Simulation summary

- intermetallic FePt2 in I4/mmm, tetragonal: r2SCAN, from the optical spectrum Drude plasma energy ħω_p 7.10 eV
- CuZnS2 (copper zinc sulfide) in R3m, rhombohedral: r2SCAN, from the optical spectrum Drude plasma energy ħω_p 2.22 eV
- Li5Ge3Sb in Amm2, orthorhombic: r2SCAN, from the optical spectrum Drude plasma energy ħω_p 5.93 eV
- intermetallic La5CuBi3 in P6_3/mcm, hexagonal: r2SCAN, from the optical spectrum Drude plasma energy ħω_p 2.30 eV
- intermetallic Li5Tl2 in R-3m, rhombohedral: r2SCAN, from the optical spectrum Drude plasma energy ħω_p 5.91 eV
- Ta2Si (tantalum silicide) in I4/mcm, tetragonal: r2SCAN, from the optical spectrum Drude plasma energy ħω_p 3.65 eV
- ZnSc8Ti9N18 (zinc scandium titanium nitride) in C2/m, monoclinic: r2SCAN, from the optical spectrum Drude plasma energy ħω_p 4.43 eV
- Sc3SiN2 in P6_3/mmc, hexagonal: r2SCAN, from the optical spectrum Drude plasma energy ħω_p 3.60 eV